Simulation summary

Crystal	Symmetry	Functional	Result
FeNi2Cu	Pmmm, No. 47	r2SCAN	minimum Fe–Ni interatomic distance 2.48 Å; minimum Ni–Cu interatomic distance 2.48 Å
ordered Sc4C2SI0.5Br0.5	Pmm2, No. 25	r2SCAN	elastic shear modulus 71 GPa; elastic modulus (E) 174 GPa
Cu4SnAs4P6	R3m	r2SCAN	magnetic moment per atom 0.0 μ_B/atom
Y6FeTe2	P-62m, No. 189	PBEsol+DMFT	largest long-lived d-shell local moment in the paramagnetic state 0.875 Bohr magnetons; highest instantaneous on-site magnetic moment of the d electrons 2.053 Bohr magnetons